DFT results

| compound | symmetry | method | result |
|---|---|---|---|
| Cd<sub>4</sub>CaO<sub>5</sub> | I4/m | r²SCAN | conventional cell volume (20 atoms) 263.0 Å³; volume per atom 13.15 Å³ |
| ZnAg<sub>2</sub>La | R-3m | r²SCAN | conventional cell volume (hexagonal axes, 12 atoms) 271.5 Å³; volume per atom 22.62 Å³ |
| Mg<sub>3</sub>B<sub>2</sub>N<sub>4</sub> | Pnna | r²SCAN | conventional cell volume (Z = 4) 517.7 Å³ |
| Ca3B2N4 | R-3m | r²SCAN | conventional cell volume (hexagonal axes) 1174 Å³; number of formula units Z 9; volume per atom 14.50 Å³ |
| Zn2Hg6SeSTe6 | R3m | MACE-MPA-0 (machine-learned potential) | conventional cell volume (hexagonal axes) 1586 Å³; number of formula units Z 3 |
| RbAgS | P-6m2 | r2SCAN+rVV10 | conventional cell volume 79.20 Å³; number of formula units Z 1 |
| ZrSi<sub>5</sub>C<sub>5</sub>Sn | Cm | PBE | conventional cell volume 316.8 Å³; number of formula units Z 2 |
| laurionite (PbOHCl) | - | r2SCANh | conventional cell volume (16 atoms) 281.1 Å³ |
| Ga2AlN2As | P3m1 | PET-MAD-S 1.6 (machine-learned potential) | conventional cell volume 85.30 Å³; number of formula units Z 1 |
| BaIn2Bi | Cmcm | r2SCAN+rVV10 | conventional cell volume 541.6 Å³; number of formula units Z 4 |
| Co<sub>2</sub>RhIr<sub>5</sub>Zr<sub>8</sub> | Cm | PBEsol | conventional cell volume 556.4 Å³; number of formula units Z 2; volume per atom 17.39 Å³ |
| zinc blende SnGe | - | r²SCAN | conventional cell volume (8 atoms) 229.1 Å³ |
| LuNaS<sub>2</sub> | R-3m | optB86b-vdW | conventional cell volume (hexagonal axes) 256.7 Å³; number of formula units Z 3; volume per atom 21.39 Å³ |
| Rb<sub>3</sub>CrO<sub>8</sub> | I-42m | r²SCAN | conventional cell volume 379.4 Å³; number of atoms in the cell 24 |
| Cd<sub>2</sub>SCl<sub>2</sub> | P-3m1 | HSE06+D3(BJ) | conventional cell volume (Z = 1) 111.4 Å³ |
| NiRhWV | Pmmm | LDA | conventional cell volume 50.94 Å³; number of formula units Z 1 |